Task: estimate the MACE-MPA-0 (machine-learned potential) result for EuLa2O4I (P4/mmm).
Answer: G_Hill 25.68 GPa, VRH Young's modulus 67.47 GPa, C11 134.9 GPa, C12 48.40 GPa, C13 26.23 GPa and C33 89.66 GPa

Task: estimate the MACE-MPA-0 (machine-learned potential) result for RuVHf₄N₄ (#8).
Answer: G_Hill 98.40 GPa, VRH Young's modulus 254.9 GPa, isotropic Poisson ratio (VRH) 0.295, polycrystalline longitudinal sound velocity 5.306 km/s, vt (polycrystal) 2.860 km/s and Debye temperature from elastic constants 407.1 K

Q: What does DFT (PBEsol) give for TiKCsF₆ (#149)?
A: The G_Hill is 6.88 GPa, the VRH Young's modulus is 18.23 GPa, the C11 is 35.74 GPa, the C12 is 22.85 GPa and the C13 is 10.66 GPa.

Q: What does PET-OMat-S (machine-learned potential) give for Hf₂AgCu₃S₄Se₂ (#1)?
A: The G_Hill is 14.58 GPa, the VRH Young's modulus is 40.45 GPa, the isotropic Poisson ratio (VRH) is 0.387, the polycrystalline longitudinal sound velocity is 3.666 km/s, the vt (polycrystal) is 1.572 km/s and the Debye temperature from elastic constants is 188.5 K.

Task: estimate the MACE-MPA-0 (machine-learned potential) result for RbCsNa2SeS (Imm2).
Answer: G_Hill 11.04 GPa, VRH Young's modulus 28.28 GPa, isotropic Poisson ratio (VRH) 0.281, polycrystalline longitudinal sound velocity 3.321 km/s, vt (polycrystal) 1.834 km/s and Debye temperature from elastic constants 192.3 K

Q: What does DFT (r2SCAN) give for Zr₂BiKO₆ (#146)?
A: The G_Hill is 65.18 GPa, the VRH Young's modulus is 161.1 GPa, the C11 is 211.5 GPa, the C12 is 77.79 GPa and the C13 is 47.31 GPa.

Task: estimate the PET-MAD-S 1.6 (machine-learned potential) result for InAl₃P₂Bi₂ (#35).
Answer: G_Hill 27.11 GPa, VRH Young's modulus 70.05 GPa, isotropic Poisson ratio (VRH) 0.292, polycrystalline longitudinal sound velocity 4.226 km/s, vt (polycrystal) 2.290 km/s and Debye temperature from elastic constants 253.2 K

Q: What does SevenNet-l3i5 (machine-learned potential) give for Y6ScAlN8 (P2/m)?
A: The G_Hill is 93.83 GPa, the VRH Young's modulus is 236.2 GPa, the isotropic Poisson ratio (VRH) is 0.258, the polycrystalline longitudinal sound velocity is 7.276 km/s, the vt (polycrystal) is 4.153 km/s and the Debye temperature from elastic constants is 574.4 K.

Q: What does MACE-MPA-0+D3(BJ) (machine-learned potential) give for NaAg3ZrTe4 (P-43m)?
A: The G_Hill is 5.07 GPa, the VRH Young's modulus is 14.40 GPa, the C11 is 41.01 GPa, the C12 is 24.16 GPa, the C44 is 3.56 GPa and the isotropic Poisson ratio (VRH) is 0.419.

Task: estimate the EAM (force field) result for MoTa₂Ti (#123).
Answer: G_Hill 66.71 GPa, VRH Young's modulus 177.7 GPa, structural energy difference relative to the Immm form 10.73 meV atom⁻¹, isotropic Poisson ratio (VRH) 0.332, polycrystalline longitudinal sound velocity 4.667 km/s and vt (polycrystal) 2.341 km/s

Q: What does optPBE-vdW give for SrLiP (P63/mmc) (on the lattice of SrLiAs)?
A: The G_Hill is 30.50 GPa, the VRH Young's modulus is 70.01 GPa, the C11 is 79.56 GPa, the C12 is 14.25 GPa and the C13 is 13.39 GPa.

Task: estimate the PET-OMAD-S (machine-learned potential) result for La2AgHg (Fm-3m).
Answer: G_Hill 5.97 GPa, VRH Young's modulus 17.29 GPa, C11 55.89 GPa, C12 55.15 GPa, C44 18.16 GPa and isotropic Poisson ratio (VRH) 0.448

Task: estimate the PET-OMAD-S (machine-learned potential) result for Rb3K2AgSb2 (R-3m).
Answer: G_Hill 7.40 GPa, VRH Young's modulus 19.05 GPa, C11 29.50 GPa, C12 10.98 GPa, C13 3.90 GPa and C33 37.02 GPa

Q: What does SevenNet-l3i5 (machine-learned potential) give for Cs2SrZn2S4 (C2/m)?
A: The G_Hill is 12.92 GPa, the VRH Young's modulus is 32.57 GPa, the isotropic Poisson ratio (VRH) is 0.260, the polycrystalline longitudinal sound velocity is 3.220 km/s, the vt (polycrystal) is 1.834 km/s and the Debye temperature from elastic constants is 196.6 K.

Q: What does MACE-MPA-0 (machine-learned potential) give for ZrHf₂K₃Te₆ (#8)?
A: The G_Hill is 16.52 GPa, the VRH Young's modulus is 42.46 GPa, the highest Γ-point phonon frequency of the simulation cell is 158.0 cm^-1, the formation energy referenced to the R3m phases of KZrTe₂ and KHfTe₂ is -1.686 meV atom⁻¹, the isotropic Poisson ratio (VRH) is 0.285 and the polycrystalline longitudinal sound velocity is 3.093 km/s.

Task: estimate the PET-OMat-S (machine-learned potential) result for BiAuTe2 (R-3m).
Answer: G_Hill 9.19 GPa, VRH Young's modulus 25.36 GPa, C11 39.51 GPa, C12 20.81 GPa, C13 36.03 GPa and C33 103.1 GPa

Q: What does SevenNet-0 (machine-learned potential) give for Eu₂GeN₂O₂ (#164)?
A: The G_Hill is 13.03 GPa, the VRH Young's modulus is 37.19 GPa, the C11 is 123.8 GPa, the C12 is 60.61 GPa, the C13 is 56.32 GPa and the C33 is 175.1 GPa.

Q: What does SevenNet-l3i5 (machine-learned potential) give for NiW₂Ta₃ (#123)?
A: The G_Hill is 56.64 GPa, the VRH Young's modulus is 157.6 GPa, the C11 is 295.6 GPa, the C12 is 212.6 GPa, the C13 is 215.3 GPa and the C33 is 287.1 GPa.

Task: estimate the PET-MAD-S 1.6 (machine-learned potential) result for Be₂LiKSb₂ (#164).
Answer: G_Hill 27.30 GPa, VRH Young's modulus 65.40 GPa, C11 98.44 GPa, C12 16.30 GPa, C13 12.80 GPa and C33 56.11 GPa

Task: estimate the hybrid DFT (HSE06) result for V₅NbC₄ (#83) (remark: doubtful).
Answer: G_Hill 175.4 GPa, isotropic Poisson ratio (VRH) 0.262, polycrystalline longitudinal sound velocity 8.914 km/s, vt (polycrystal) 5.060 km/s and Debye temperature from elastic constants 788.4 K

Q: What does SevenNet-0 (machine-learned potential) give for SnLu₄SiS₂ (#119)?
A: The G_Hill is 24.42 GPa, the VRH Young's modulus is 66.79 GPa, the C11 is 184.0 GPa, the C12 is 32.10 GPa, the C13 is 38.22 GPa and the C33 is 172.3 GPa.

Q: What does PET-OMat-S+D3(BJ) (machine-learned potential) give for VSrI₄ (#10)?
A: The G_Hill is 8.85 GPa, the VRH Young's modulus is 22.37 GPa and the isotropic Poisson ratio (VRH) is 0.264.

Q: What does SevenNet-0 (machine-learned potential) give for MgCoGa (I4mm) (remark: doubtful: it relaxed to a cell whose proportions differ from the given one's by over 8%)?
A: The G_Hill is 27.87 GPa, the VRH Young's modulus is 75.80 GPa, the C11 is 145.2 GPa, the C12 is 77.53 GPa, the C13 is 83.04 GPa and the C33 is 84.81 GPa.

Q: What does PET-OMat-S (machine-learned potential) give for Pt₃MoSi₅ (#156)?
A: The G_Hill is 24.11 GPa, the VRH Young's modulus is 68.69 GPa, the C11 is 181.3 GPa, the C12 is 133.1 GPa, the C13 is 128.0 GPa and the C33 is 225.6 GPa.

Q: What does PET-OMAD-S (machine-learned potential) give for AlLiS₂ (#122)?
A: The G_Hill is 21.44 GPa, the VRH Young's modulus is 55.64 GPa, the C11 is 65.95 GPa, the C12 is 29.20 GPa, the C13 is 39.90 GPa and the C33 is 64.14 GPa.

Task: estimate the MACE-MPA-0 (machine-learned potential) result for GaInNb₄C₂ (#187).
Answer: G_Hill 80.11 GPa, VRH Young's modulus 206.2 GPa, C11 265.0 GPa, C12 106.8 GPa, C13 114.1 GPa and C33 254.3 GPa

Task: estimate the MACE-MPA-0+D3(BJ) (machine-learned potential) result for BiLaO₂Te (#107).
Answer: G_Hill 31.30 GPa, VRH Young's modulus 82.84 GPa, C11 154.8 GPa, C12 57.18 GPa, C13 49.31 GPa and C33 100.7 GPa

Q: What does PET-MAD-S 1.6 (machine-learned potential) give for Ca2Pd3Ga (R-3m)?
A: The G_Hill is 37.78 GPa, the VRH Young's modulus is 99.12 GPa, the C11 is 152.4 GPa, the C12 is 54.56 GPa, the C13 is 51.26 GPa and the C33 is 172.0 GPa.

Task: estimate the rigid-ion Morse (force field) result for TiZn₆O₈ (#225).
Answer: G_Hill 88.96 GPa, VRH Young's modulus 223.8 GPa, C11 242.4 GPa, C12 110.1 GPa, C44 108.5 GPa and isotropic Poisson ratio (VRH) 0.258

Q: What does SevenNet-0 (machine-learned potential) give for Cd₂RbCsOSe₂ (#2)?
A: The G_Hill is 9.20 GPa, the VRH Young's modulus is 23.93 GPa, the highest Γ-point phonon frequency of the simulation cell is 473.4 cm^-1, the formation energy referenced to the C2/m phases of Cs₂Cd₂OSe₂ and Rb₂Cd₂OSe₂ is 1.379 meV atom⁻¹, the isotropic Poisson ratio (VRH) is 0.300 and the polycrystalline longitudinal sound velocity is 2.582 km/s.